Calculated properties

crystal; symmetry; method; magnetic anisotropy energy density K calculated self-consistently with r²SCAN [MJ/m³]; E_MCA per magnetic atom (self-consistent r2SCAN+SOC) [meV]
CaMn4O5; R-3m; r2SCAN with spin-orbit coupling, self-consistent; -1.52; -0.271
Rb3CrF6; Fm-3m; the calculation of magnetocrystalline anisotropy (cubic symmetry alone, to second order); 0.00; 0.000
Ta2MnCo3Ir2; Fmmm; r2SCAN with spin-orbit coupling, self-consistent; 2.65; 0.445